## Tc₂H (space group P3̄m1, no. 164)
r2SCAN results
nearest-neighbour bond length d(Tc–H): 2.00 angstrom

## ordered W₀.₈₇₅Mo₀.₁₂₅Se₂ (space group P6̄m2, no. 187), point defect Se_W, site 3k at 0.83 0.17 0.5
r2SCAN+rVV10 with HSE06 band edges results
number of unpaired electrons in the +1 charge state: 1
number of unpaired electrons in the 0 charge state: 0.00
number of unpaired electrons in the -1 charge state: 1
number of unpaired electrons in the -2 charge state: 0.00

## NaIn(TeO₃)₂ (space group Pbca, no. 61)
rev-vdW-DF2 results
theoretical energy band gap: 2.96 eV

## HfZnPN (space group R3̄m, no. 166)
HSE06 results
theoretical direct gap E_g^dir: 1.68 eV
theoretical electronic band gap E_g with SOC included: 0.79 eV
theoretical minimum vertical band gap in the presence of SOC: 1.63 eV

## CsTl2NpCl6 (space group P21/c), 237Np Mössbauer spectrum
r2SCAN results
isomer shift at Np nuclei (NpAl₂ standard): 30 mm/s

## a-Se-In (6 at.% In, balance Se)
r2SCAN with HSE06's shift results
remark: a learned potential made the glass; this method failed a lab check: Tauc gap, between like materials
theoretical Tauc gap: 1.345 eV

## Ba₃Hf₂MoO₉ (space group C2/m, no. 12)
r2SCAN+U and HSE06 results
strongest infrared line wavenumber: 195 cm^-1
IR intensity of the most intense mode: 2753 km/mol
total infrared absorption intensity: 18879 km/mol
highest polar longitudinal optical phonon frequency: 798 cm^-1

## CaMgAg₂ (space group P4/mmm, no. 123)
r2SCAN results
interband ε_2 at 0.5 eV: 27
interband ε_2 at 0.75 eV: 19
interband ε_2 at 1 eV: 20
interband ε_2 at 1.25 eV: 19
interband ε_2 at 1.5 eV: 20
interband ε_2 at 2 eV: 11

## Fe3Ni (space group Fm-3m)
r2SCAN results
G: 92 GPa
elastic modulus (E): 238 GPa

## Mg₂Hg₄Se₅S (space group P1, no. 1)
r2SCAN results
hole effective mass m_h* harmonically averaged over directions: 0.182 m_e
Hill shear modulus: 14.91 GPa
E_VRH: 40.75 GPa
mixing energy relative to MgHg₂S₃ and MgHg₂Se₃ in the Cm structure: 3.462 meV per atom
VRH Poisson's ratio: 0.367
longitudinal sound speed in the polycrystalline material: 3.336 km s⁻¹

## WTeSe₄ (space group P2/m, no. 10)
r2SCAN+SOC results
density of states within about 0.4 eV of the Fermi energy: 0.440 states/eV per atom

## YbCo₃ (space group R3̄m, no. 166)
r2SCAN results
heat of formation: -0.05 eV atom⁻¹

## Ca₂ZrO₄ (space group Pbam, no. 55), point defect V_Ca (q = 0), Ca-rich
r2SCAN results
unrelaxed defect formation energy: 10.96 eV

## Tl2Mg(SO4)2·6H2O (space group P21/c)
r2SCAN results
G: 9.1 GPa
elastic modulus (E): 24.7 GPa
Poisson coefficient: 0.35
calculated density: 3.60 g/cm^3
bulk modulus B: 27.0 GPa
A_U: 0.94
lab value: density 3.573 g/cm³ (293 K)

## P2₁3 RuSi(100) with an Aea2 Si₂CN₄(100) overlayer
r2SCAN+rVV10 results
work of separation W_sep: 1.61 J/m^2
minimum interfacial distance: 1.83 angstrom
dipole potential step across the interface: 0.450 eV

## P6₃/mmc MnAs(101̄0) with a P6₃/mmc Ti₂AlN(0001) overlayer
r2SCAN+rVV10 results
work of separation W_sep: 3.39 J/m^2
minimum interfacial distance: 2.44 angstrom
contact potential V_c: 0.08 eV

## Yb₂CuGe₄O₁₂ (space group P1̄, no. 2)
r2SCAN results
energy above the hull (EAH): 46 meV per atom
cohesive energy of the solid: 5.19 eV atom⁻¹
calculated density: 6.04 g/cm^3
formation energy per atom including spin-orbit coupling: -2.167 eV atom⁻¹

## Ba₂ZnBi₂ (space group Ibam, no. 72), (010) surface, outermost layer Ba, subsurface Bi
r2SCAN+rVV10 results
surface energy per unit area: 0.40 J/m^2

## Ti₂O(PO₄)₂ (space group P1̄, no. 2), point defect V_Ti, site 2i at 0.14 0.38 0.31
r2SCAN with HSE06 band edges results
number of unpaired electrons in the -4 charge state: 0.00

## In4PbBi3 (space group I4/mcm), (213) surface
r2SCAN results
surface energy per unit area: 0.31 J/m^2

## KGaGeSeS₃ (space group P1, no. 1)
PBEsol results
longitudinal sound speed in the polycrystalline material: 3.424 km s⁻¹
transverse acoustic velocity v_T in polycrystalline form: 1.935 km s⁻¹
elastic-constant Debye temperature T_D: 215.1 K

## Fd3̄m C(110)/Pn3̄m Cu₂O(110) junction
r2SCAN+rVV10 with HSE06 band edges results
barrier height for holes going from C to Cu₂O: -0.43 eV
barrier height for electrons going from Cu₂O to C: 2.92 eV

## F4̄3m SiC(110) with a P2/c ScTaO₄(110) overlayer
r2SCAN+rVV10 results
work of separation W_sep: 2.01 J/m^2
minimum interfacial distance: 1.70 angstrom
dipole potential step across the interface: -1.16 eV

## NaSrRhH₆ (space group F4̄3m, no. 216)
r2SCAN results
G: 25.3 GPa
elastic modulus (E): 62.6 GPa
Poisson coefficient: 0.24
calculated density: 3.55 g/cm^3
bulk modulus B: 39.8 GPa
A_U: 0.01

## MgAgBi (space group F4̄3m, no. 216)
r2SCAN+rVV10 results
stiffness coefficient c11: 74.4 GPa
stiffness coefficient c12: 53.8 GPa
stiffness coefficient c44: 27.8 GPa

## Ir₂Al₃ (space group P3̄m1, no. 164), point defect V_Al (q = 0) (6-fold site), 45-atom cell
OFR2 results
density of states within about 0.4 eV of the Fermi energy: 0.481 states/eV per atom

## CsNaNpF₆ (space group P3̄1c, no. 163)
r2SCAN+U results
electron occupation of the 5p subshell per cesium atom: 6.0
occupied Cs 5p band center relative to the valence band maximum: -6.45 eV
electron occupation of the 6d subshell per neptunium atom: 1.2
occupied Np 6d band center relative to the valence band maximum: -4.25 eV
electron occupation of the 5f subshell per neptunium atom: 3.6
occupied Np 5f band center relative to the valence band maximum: -0.77 eV

## Sc5Rh4Ga (space group P4/mmm)
r2SCAN results
hyperbolic window width: 0.00 eV
average imaginary part of the interband relative permittivity (800–2500 nm): 45

## Ba₃SmRu₂O₉ (space group P6₃/mmc, no. 194)
r2SCAN results
mean Ba Bader volume: 23.2 Å^3
mean Sm Bader volume: 14.5 Å^3
mean Ru Bader volume: 9.9 Å^3
mean O Bader volume: 13.4 Å^3

## gallium monochloride (space group C2/m, no. 12)
r2SCAN+rVV10 results
in-plane electron effective mass: 0.44 m_e
electron effective mass for density of states calculations: 0.61 m_e
effective density of states at the conduction band edge at 300 K: 1.2e+19 per cm³
gap to the next-higher conduction band: 0.74 eV
m_h*: 0.17 m_e
in-plane effective mass of holes: 0.11 m_e

## SrP₃ (space group C2/m, no. 12), at 300 K
r2SCAN results
phonon frequency below which 50% of the heat is carried for a grain size of 100 nm: 60 cm^-1
phonon frequency below which 90% of the heat is carried for a grain size of 100 nm: 128 cm^-1

## MgIn4Bi (space group Cmcm)
r2SCAN results
resistivity–mean free path product along the worst axis: 18.2 ×10⁻¹⁶ Ω m²